{"compound": "monoclinic Sc₄GeSe₂S", "space_group": "P2/m, no. 10", "method": "r²SCAN", "Sc 3d PDOS at EF (states/eV/Sc atom)": 0.64, "Ge 4s PDOS at EF (states/eV/Ge atom)": 0.003, "Ge 4p PDOS at EF (states/eV/Ge atom)": 0.087, "Se 4p PDOS at EF (states/eV/Se atom)": 0.064, "S 3p PDOS at EF (states/eV/S atom)": 0.039}
{"compound": "orthorhombic TbAsS", "space_group": "Pnma, no. 62", "method": "r²SCAN", "Tb 5d PDOS at EF (states/eV/Tb atom)": 0.002, "As 4s PDOS at EF (states/eV/As atom)": 0.002, "As 4p PDOS at EF (states/eV/As atom)": 0.009, "S 3p PDOS at EF (states/eV/S atom)": 0.001}
{"compound": "VNi2Pt", "space_group": "I-4m2", "method": "r²SCAN", "V 3d PDOS at EF (states/eV/V atom)": 1.12, "Ni 3d PDOS at EF (states/eV/Ni atom)": 0.61, "Pt 5d PDOS at EF (states/eV/Pt atom)": 0.29}
{"compound": "CuMn5S8", "space_group": "F-43m", "method": "r²SCAN", "Cu 3d PDOS at EF (states/eV/Cu atom)": 0.25, "Mn 3d PDOS at EF (states/eV/Mn atom)": 0.43, "S 3p PDOS at EF (states/eV/S atom)": 0.39}
{"compound": "quaternary Heusler SnCoFeTi", "method": "r²SCAN", "Ti 3d PDOS at EF (states/eV/Ti atom)": 0.28, "Fe 3d PDOS at EF (states/eV/Fe atom)": 0.38, "Co 3d PDOS at EF (states/eV/Co atom)": 0.36, "Sn 5s PDOS at EF (states/eV/Sn atom)": 0.008, "Sn 5p PDOS at EF (states/eV/Sn atom)": 0.12}
{"compound": "Ac3InGa5O14", "space_group": "P321", "method": "r²SCAN", "O 2p PDOS at EF (states/eV/O atom)": 0.70}
{"compound": "tetragonal AgMnCaP", "space_group": "P4/nmm, no. 129", "method": "r²SCAN", "Ca 3d PDOS at EF (states/eV/Ca atom)": 0.39, "Mn 3d PDOS at EF (states/eV/Mn atom)": 1.07, "Ag 4d PDOS at EF (states/eV/Ag atom)": 0.032, "P 3p PDOS at EF (states/eV/P atom)": 0.086}
{"compound": "orthorhombic ZnSc₂B₂", "space_group": "Cmmm, no. 65", "method": "r²SCAN", "Sc 3d PDOS at EF (states/eV/Sc atom)": 0.79, "Zn 3d PDOS at EF (states/eV/Zn atom)": 0.019, "B 2p PDOS at EF (states/eV/B atom)": 0.21}
{"compound": "tetragonal Al₂Zr₂Sc", "space_group": "P4/mbm, no. 127", "method": "r²SCAN", "Sc 3d PDOS at EF (states/eV/Sc atom)": 1.58, "Zr 4d PDOS at EF (states/eV/Zr atom)": 1.44, "Al 3p PDOS at EF (states/eV/Al atom)": 0.24}
{"compound": "orthorhombic Pt₂La₇Te₂", "space_group": "Imm2, no. 44", "method": "r²SCAN", "La 5d PDOS at EF (states/eV/La atom)": 0.97, "La 4f PDOS at EF (states/eV/La atom)": 0.11, "Pt 5d PDOS at EF (states/eV/Pt atom)": 0.14, "Te 5s PDOS at EF (states/eV/Te atom)": 0.022, "Te 5p PDOS at EF (states/eV/Te atom)": 0.10}
{"compound": "Mg5Pd6Au", "space_group": "Immm", "method": "r²SCAN", "Pd 4d PDOS at EF (states/eV/Pd atom)": 0.081, "Au 5d PDOS at EF (states/eV/Au atom)": 0.060}
{"compound": "orthorhombic Pd₂Ni₃V", "space_group": "Cmmm, no. 65", "method": "r²SCAN", "V 3d PDOS at EF (states/eV/V atom)": 1.26, "Ni 3d PDOS at EF (states/eV/Ni atom)": 0.84, "Pd 4d PDOS at EF (states/eV/Pd atom)": 0.45}